{"compound": "Cs₂LuF₅", "space_group": "Cmcm, no. 63", "method": "DFT-r2SCAN", "unit cell volume [Å³]": 773.1, "number of formula units Z": 4}
{"compound": "NbAg", "space_group": "R-3m, no. 166", "method": "r2SCAN+rVV10", "unit cell volume (hexagonal axes, Z = 3) [Å³]": 104.3, "volume per atom [Å³]": 17.39}